DFT results

Task: estimate the PBE result for monoclinic Nb6C5 in C2/m.
Answer: cell volume (Z = 2) 268.1 Å³

Task: estimate the PET-OMat-S+D3(BJ) (machine-learned potential) result for S in P-1.
Answer: cell volume (28 atoms) 718.6 Å³

Q: What does rigid-ion Morse (force field) give for MgZnSnGeO6 in R3?
A: The cell volume (hexagonal axes) is 316.6 Å³ and the number of formula units Z is 3.

Q: What does optB86b-vdW give for orthorhombic SeSn in Pnma?
A: The cell volume (8 atoms) is 216.1 Å³.

Task: estimate the r2SCAN+rVV10 result for monoclinic InS6Sb3 in P21/m.
Answer: cell volume (Z = 2) 489.8 Å³

Task: estimate the PET-OMat-S (machine-learned potential) result for monoclinic Bi2O6W in C2/m.
Answer: cell volume 519.4 Å³ and number of atoms in the cell 36

Task: estimate the MS0 result for orthorhombic Au5Cr in Pmmm.
Answer: cell volume (6 atoms) 98.79 Å³ and volume per atom 16.47 Å³

Task: estimate the r2SCAN+rVV10 result for orthorhombic AgCsS2Zn in Cmme.
Answer: cell volume 513.2 Å³ and number of atoms in the cell 20